First-principles data

| formula | symmetry | case | theory | result |
|---|---|---|---|---|
| Sr2AuSb | Fm-3m | electrons | HSE06 + SOC | Seebeck coefficient at 900 K (doping 1e+18 per cm³) -103 μV/K; Seebeck coefficient at 900 K (doping 1e+19 per cm³) -472 μV/K; Seebeck coefficient at 900 K (doping 1e+20 per cm³) -322 μV/K; Seebeck coefficient at 900 K (doping 1e+21 per cm³) -152 μV/K |
| Sc3AlN2 | P63/mmc | - | r2SCAN+rVV10 | magnetic moment 0.00 μB per atom |
| AgTlO$_{2}$ | R$\bar{3}$m, #166 | - | DFT-r2SCAN | mean Bader basin volume (Tl) 15.8 Å³; mean Bader basin volume (Ag) 23.1 Å³; mean Bader basin volume (O) 13.1 Å³ |
| tetragonal lead titanate | P4mm, #99 | H$_{\mathrm{i}}$ | DD-RSH-CAM | zero phonon line (hole capture at charge 0) 2.78 eV; relaxation energy (hole capture at charge 0) 1.12 eV; mean phonon energy (hole capture at charge 0) 80 meV; lower bound on the Huang Rhys factor (hole capture at charge 0) 14.0; classical barrier to nonradiative capture (hole capture at charge 0) 0.61 eV; emission peak if radiative (hole capture at charge 0) 1.66 eV |